Crystal  Symmetry  Functional  Result
tetragonal calcium zinc fluoride (CaZnF4)  #88  DFT-r2SCAN  elastic stiffness C11 132 GPa; elastic stiffness C12 64.6 GPa; elastic stiffness C13 47.0 GPa; elastic stiffness C33 122 GPa; elastic stiffness C44 23.7 GPa; elastic stiffness C66 9.7 GPa
tetragonal lutetium zirconium antimonide (LuZrSb)  #139  DFT-r2SCAN  elastic stiffness C11 119 GPa; elastic stiffness C12 71.6 GPa; elastic stiffness C13 56.7 GPa; elastic stiffness C33 176 GPa; elastic stiffness C44 42.3 GPa; elastic stiffness C66 65.2 GPa
orthorhombic barium palladium antimonide (BaPd2Sb)  #59  r²SCAN+rVV10  elastic stiffness C44 9.5 GPa; elastic stiffness C55 16.8 GPa; elastic stiffness C66 22.2 GPa
monoclinic Sr2SiS4  #11  DFT-r2SCAN  elastic stiffness C11 70.4 GPa; elastic stiffness C12 19.8 GPa; elastic stiffness C13 30.9 GPa; elastic stiffness C22 64.7 GPa; elastic stiffness C23 20.1 GPa; elastic stiffness C33 71.9 GPa
orthorhombic Al2CaSr5O8F2  #42  DFT-r2SCAN  elastic stiffness C44 69.8 GPa; elastic stiffness C55 51.2 GPa; elastic stiffness C66 75.6 GPa
triclinic C8H5CuN7O2  #2  r²SCAN+rVV10  elastic stiffness C45 2.9 GPa; elastic stiffness C46 0.1 GPa; elastic stiffness C56 0.4 GPa
HfZrBiSb  P-6m2  r²SCAN+rVV10  elastic stiffness C11 132 GPa; elastic stiffness C12 76.0 GPa; elastic stiffness C13 83.2 GPa; elastic stiffness C33 143 GPa; elastic stiffness C44 93.6 GPa
monoclinic silver aluminum fluoride (Ag5Al2F12)  #12  DFT-r2SCAN  elastic stiffness C46 1.9 GPa
hexagonal dysprosium platinum phosphide (DyPtP)  #187  DFT-r2SCAN  elastic stiffness C11 252 GPa; elastic stiffness C12 162 GPa; elastic stiffness C13 84.7 GPa; elastic stiffness C33 163 GPa; elastic stiffness C44 56.7 GPa
triclinic rubidium indium phosphide (Rb3InP2)  #2  r²SCAN+rVV10  elastic stiffness C45 0.0 GPa; elastic stiffness C46 -0.5 GPa; elastic stiffness C56 -1.6 GPa
Bi3Sb2Te2  C2/m  r²SCAN+rVV10  elastic stiffness C11 51.1 GPa; elastic stiffness C12 31.5 GPa; elastic stiffness C13 27.8 GPa; elastic stiffness C22 60.1 GPa; elastic stiffness C23 27.6 GPa; elastic stiffness C33 65.4 GPa
monoclinic intermetallic La3Pd4Ga2  #12  DFT-r2SCAN  elastic stiffness C11 113 GPa; elastic stiffness C12 73.8 GPa; elastic stiffness C13 65.1 GPa; elastic stiffness C22 139 GPa; elastic stiffness C23 72.5 GPa; elastic stiffness C33 110 GPa
trigonal silver copper fluoride (AgCuF6)  #149  DFT-r2SCAN  elastic stiffness C11 104 GPa; elastic stiffness C12 46.5 GPa; elastic stiffness C13 63.0 GPa; elastic stiffness C33 134 GPa; elastic stiffness C44 60.7 GPa; elastic stiffness C15 11.8 GPa
La6As2P3Te  C2/m  r²SCAN+rVV10  elastic stiffness C44 71.2 GPa; elastic stiffness C55 37.4 GPa; elastic stiffness C66 33.0 GPa; elastic stiffness C15 17.6 GPa; elastic stiffness C25 -9.5 GPa; elastic stiffness C35 -8.1 GPa
Zn2MnTa2O8  C2/c  r²SCAN+U  elastic stiffness C11 197 GPa; elastic stiffness C12 113 GPa; elastic stiffness C13 80.7 GPa; elastic stiffness C22 258 GPa; elastic stiffness C23 123 GPa; elastic stiffness C33 246 GPa
rhombohedral intermetallic Ca2LaAg2Sn2  #166  DFT-r2SCAN  elastic stiffness C11 110 GPa; elastic stiffness C12 39.4 GPa; elastic stiffness C13 21.2 GPa; elastic stiffness C33 55.2 GPa; elastic stiffness C44 31.4 GPa; elastic stiffness C14 4.0 GPa
Sc2Zr2Rh3  R-3m  DFT-r2SCAN  elastic stiffness C11 205 GPa; elastic stiffness C12 97.1 GPa; elastic stiffness C13 99.2 GPa; elastic stiffness C33 159 GPa; elastic stiffness C44 66.7 GPa; elastic stiffness C14 24.8 GPa
monoclinic CdCu2GeSe2S2  #5  DFT-r2SCAN  elastic stiffness C11 103 GPa; elastic stiffness C12 59.3 GPa; elastic stiffness C13 44.6 GPa; elastic stiffness C22 94.8 GPa; elastic stiffness C23 60.8 GPa; elastic stiffness C33 106 GPa
rhombohedral yttrium magnesium chromium sulfide (Y3Mg2CrS8)  #166  DFT-r2SCAN  elastic stiffness C11 111 GPa; elastic stiffness C12 52.0 GPa; elastic stiffness C13 44.0 GPa; elastic stiffness C33 115 GPa; elastic stiffness C44 23.2 GPa; elastic stiffness C14 6.7 GPa
K4P2Se6·4H2O  Cmce  DFT-r2SCAN  elastic stiffness C44 5.1 GPa; elastic stiffness C55 15.1 GPa; elastic stiffness C66 5.5 GPa
CsCu2IBrCl  P21/m  r²SCAN+rVV10  elastic stiffness C46 1.9 GPa
monoclinic intermetallic Nb4W4Mo3  #12  DFT-r2SCAN  elastic stiffness C46 -26.2 GPa
cubic intermetallic YMgAg2  #225  DFT-r2SCAN  elastic stiffness C11 92.7 GPa; elastic stiffness C12 60.8 GPa; elastic stiffness C44 19.0 GPa
hexagonal strontium lanthanum nickel silicide (SrLaNi4Si2)  #187  DFT-r2SCAN  elastic stiffness C11 206 GPa; elastic stiffness C12 74.5 GPa; elastic stiffness C13 46.8 GPa; elastic stiffness C33 142 GPa; elastic stiffness C44 19.9 GPa